First-principles data

Pd/Rh(100) system at a growth temperature of 412 K and a deposition flux of 0.02 monolayers/s; PBE barriers and bonds in kinetic Monte Carlo; log10(island count per cm2): 12.37; uncovered seed fraction at 1 ML: 13.6 %